## Ta3B4 (No. 71)
r²SCAN results
remark: without LO-TO splitting
top zone-centre optical mode: 775 cm⁻¹

## Hf4GaSnN2 (P-6m2), (11-20) surface, 8.0 Å film
HSE06 results
calculated bandgap: 0.00 eV

## PdLaAs (No. 194)
r²SCAN results
mass per unit volume: 7.90 g/cm^3
signed distance to the hull of all other phases (positive above): -51 meV/atom
crystal binding energy relative to isolated atoms: 5.03 eV/atom
electronic DOS g(EF): 0.12 per eV per atom

## CaPdSn6 (Amm2)
r²SCAN results
spectral width of the hyperbolic regime: 0.00 eV
absorptive part ε2 of the interband dielectric function averaged from 800 to 2500 nm: 73

## SrYAgF6 (P-31c)
r²SCAN results
pressure derivative of the band gap: -19.0 meV/GPa
calculated volume deformation potential of the band gap aV: 0.93 eV
calculated V(∂Eg^dir/∂V): 0.93 eV
bulk modulus: 48.8 GPa

## indium (No. 69)
r²SCAN results
small-sphere absorption in water over the 400–700 nm range: 5.3 μm²/μm³
small-sphere absorption in water over the 700–1350 nm range: 1.1 μm²/μm³

## lanthanum diantimonide (No. 64)
r2SCAN+rVV10 results
absorptive part ε2 of the interband dielectric function averaged from 800 to 2500 nm: 19

## Zn4AuPd3La2 (No. 115)
r²SCAN results
Au 5d orbital occupancy per atom: 9.7
centre of gravity of the occupied Au 5d states with respect to the Fermi energy: -5.03 eV
Zn 3d orbital occupancy per atom: 10
centre of gravity of the occupied Zn 3d states with respect to the Fermi energy: -7.40 eV